When orthorhombic TiNiSn (Pnma) is calculated with r2SCAN, the interband ε_2 at 0.5 eV is 46, the interband ε_2 at 0.75 eV is 37, the interband ε_2 at 1 eV is 28, the interband ε_2 at 1.25 eV is 26, the interband ε_2 at 1.5 eV is 24 and the interband ε_2 at 2 eV is 17.
When orthorhombic ZnBeTe₂ (Pmc2₁) is calculated with r2SCAN+rVV10, the constant-volume specific heat capacity at 298 K is 0.272 J g⁻¹ K⁻¹.
We ran r2SCAN+U on trigonal CaAgMnCl₆ (P3̄1c) and found that its DOS at the Fermi level is 0.23 per eV per atom.
When tetragonal YOF (P4/nmm) is calculated with r2SCAN, the CBM effective mass is 0.57 m_e.